r2SCAN predicts that La₂Co₂PbGe₃Si₂ (#5) has an average distance from Ge to its 2 nearest neighbors of 2.373 Å and an average distance from Pb to its 2 nearest neighbors of 2.574 Å.